First-principles data

| Crystal | Space group | Theory | Result |
|---|---|---|---|
| Hf2PtPd | P4/mmm | r²SCAN+rVV10 | unit cell volume 71.58 Å³; number of atoms in the cell 4 |
| PuGeON | Pmmn | r²SCAN | unit cell volume 122.2 Å³; number of formula units Z 2 |
| Ti5WRu4 | P4/mmm | GGA-PBEsol | unit cell volume (Z = 1) 144.2 Å³ |
| Ba3CaPt2 | C2/m | r²SCAN+rVV10 | unit cell volume 981.6 Å³; number of atoms in the cell 24 |
| RhPt2Zn | Cmmm | r²SCAN | unit cell volume 114.9 Å³; number of atoms in the cell 8 |
| LaSc5Al2O12 | Cm | r²SCAN | unit cell volume (Z = 2) 468.8 Å³ |
| Sr2NiZn | R3m | r²SCAN+rVV10 | unit cell volume (hexagonal axes) 368.8 Å³; number of atoms in the cell 12 |
| ZnO | F-43m | r²SCAN | unit cell volume (Z = 4) 94.94 Å³ |
| TaBF8 | P212121 | r²SCAN | unit cell volume (40 atoms) 550.8 Å³ |
| Y2TaTe5 | Pnma | r²SCAN+rVV10 | unit cell volume (32 atoms) 898.6 Å³ |
| Ba2SrF6 | P-3m1 | r²SCAN | unit cell volume (Z = 1) 167.4 Å³ |
| pyrite-type PtAs2 | - | r²SCAN | unit cell volume 217.0 Å³; number of formula units Z 4 |
| Sc5Ru4In | P4/mmm | GGA-PBEsol | unit cell volume (Z = 1) 170.8 Å³ |
| Ba2CaOs3O12 | C2 | r²SCAN | unit cell volume (Z = 2) 486.0 Å³; volume per atom 13.50 Å³ |
| In5AlAs6 | P3m1 | r²SCAN | unit cell volume 330.1 Å³; number of atoms in the cell 12 |
| Ag3Au3In2 | P-6m2 | r²SCAN | unit cell volume (Z = 1) 147.3 Å³; volume per atom 18.41 Å³ |